mBEEF gives a Li_Ti center in cubic Laves phase TiCr₂ (1 in 8) an electronic density of states near the Fermi level (within about 0.4 eV) of 0.859 states/eV per atom. optB88-vdW predicts that NiRhAl2 (P3m1) has a calculated energy band gap of 0.00 eV. r²SCAN gives tetragonal La₆CoNiSn₂ (I4/mmm) a (ρλ)_max (worst transport axis) of 44.6 ×10⁻¹⁶ Ω m². r²SCAN gives hexagonal La₅AgSn₃ (P6₃/mcm) a magnetization M of 0.22 μB per atom. r²SCAN predicts that cubic NiBe₄Al (F4̄3m) has an atomic volume of 9.0 Å^3/atom. r²SCAN gives hexagonal BaAu₂Ga₃ (P6/mmm) a zz component of the Ba electric-field-gradient tensor in its principal axis system of 9.41 ×10²¹ V/m², an EFG asymmetry parameter η at the Ba site of 0.00, an absolute value of eQV_zz/h at the barium nucleus of 53.7 MHz, a highest NQR transition frequency for Ba of 26.8 MHz, a zz component of the Ga electric-field-gradient tensor in its principal axis system of -3.54 ×10²¹ V/m² and an EFG asymmetry parameter η at the Ga site of 0.36. r2SCAN+rVV10 with HSE06 band edges gives monoclinic LuNbO₄(010) on a hexagonal CdSe(112̄0) substrate a valence band lineup (film measured from the substrate) of -2.54 eV and a conduction band lineup (film measured from the substrate) of 1.20 eV. r²SCAN predicts that monoclinic Y₂Ru₂Si₂C (C2/m) has a n(Y 4d) per atom summed over filled states of 2.1, an Y 4d-band center vs. EF (occupied states) of -2.77 eV, a n(Ru 4d) per atom summed over filled states of 7.3, a Ru 4d-band center vs. EF (occupied states) of -3.32 eV, a n(Si 3p) per atom summed over filled states of 2.8 and a Si 3p-band center vs. EF (occupied states) of -3.48 eV. HSE06 gives trigonal Mg₂Zr₄CN (P3̄m1) an electronic density of states near the Fermi level (within about 0.2 eV) of 0.404 states/eV per atom. PBEsol predicts that hexagonal Sc₂ZnAl₃ (P6₃/mmc) has an atomic volume of 17.3 Å^3/atom. PBE0 predicts that the Mg_Si–As_Si pair in alpha-quartz silicon(IV) oxide (remark: the host may rearrange around As_Si–Mg_Si(+1)) has a (+1/0) CTL above the VBM of 1.78 eV. r²SCAN gives orthorhombic Mn₃Fe₅ (Pmm2) a ρ_calc of 7.47 g/cm³. r2SCAN+rVV10 gives artroeite (PbAl(OH)₂F₃) (at 300 K) a median heat-carrier MFP of 32 nm, a median vg of heat-carrying phonons of 2.1 km/s and a median relaxation time of heat-carrying phonons of 13 ps. PBEsol gives rhombohedral WNi₄ (R3̄m) (on the lattice of WPd4) a lowest optical phonon frequency at Γ (imaginary shown as negative) of 41.03 1/cm. r2SCAN+rVV10 gives melt-quenched amorphous Si₀.₉₂Zr₀.₀₈O₂ (remark: a learned potential made the glass; this method failed its lab check; its conductivities tend to be low) a κAF(300 K) of 0.884 W/(m K) and an α(300 K) of 0.527 mm²/s. r²SCAN gives tetragonal Rh₂CrSn (I4/mmm) a n(Rh 4d) per atom summed over filled states of 8.4, a Rh 4d-band center vs. EF (occupied states) of -2.74 eV, a n(Cr 3d) per atom summed over filled states of 4.9, a Cr 3d-band center vs. EF (occupied states) of -2.05 eV, a n(Sn 5s) per atom summed over filled states of 1.3 and a Sn 5s-band center vs. EF (occupied states) of -8.50 eV. HSE06 predicts that CaIrNiSi2 (I-4m2) has a C33 of 207.6 GPa, a C44 of 96.45 GPa, an isotropic Poisson ratio (VRH) of 0.250, a longitudinal sound velocity vl (polycrystalline) of 5.681 km/s, a polycrystalline shear wave velocity of 3.278 km/s and a Debye temperature derived from elastic moduli of 432.3 K. r²SCAN gives La2RuPN (P4/nmm) an ωp of 2.42 eV, an rms band velocity at the Fermi level of 2.73 ×10⁵ m/s, a product of resistivity and mean free path of 24.9 ×10⁻¹⁶ Ω m², a minimum plasma energy ħω_p of 2.38 eV, an ωp,max of 2.48 eV and a resistivity scaling figure of merit ρλ for the best axis of 22.9 ×10⁻¹⁶ Ω m². optB88-vdW predicts that rhombohedral AlBP₂ (R3m) (at 6 GPa) has an atomic volume of 15.7 Å^3/atom. HSE06 predicts that the Sc_Zr–Sc_Zr pair in monoclinic zirconium(IV) oxide (remark: the host may rearrange around Sc_Zr(+1)) has an E_bind (isolated defects minus complex) for Fermi level at the host's own trapped hole's level of 0.89 eV. r²SCAN gives monoclinic SrRuO₃ (monostrontium ruthenate) (P2₁/m) a n(Ru 4d) per atom summed over filled states of 6.0, a ruthenium 4d band centre (filled states only, valence band top at zero) of -3.29 eV, a n(O 2p) per atom summed over filled states of 5.0 and an oxygen 2p band centre (filled states only, valence band top at zero) of -3.82 eV. r2SCAN+rVV10 gives Ba3Al2As4 (Pnma) (at 300 K) a lattice thermal conductivity κL in the a direction of 1.1 W/(m K), a κL,b of 1.3 W/(m K) and a lattice part of the thermal conductivity along c of 1.2 W/(m K). r2SCAN+U gives monoclinic SrCu₂(SeO₃)₂Cl₂ (P2₁) a Curie temperature of 9.8 K, a magnetic transition temperature (MFA) of 25 K, a Weiss constant θ of -28 K and a magnon bandwidth of 14 meV. r2SCAN+rVV10 gives monoclinic LiNO₂·H₂O (P2₁/c) (remark: without LO-TO splitting) a top zone-centre optical mode of 3444 1/cm.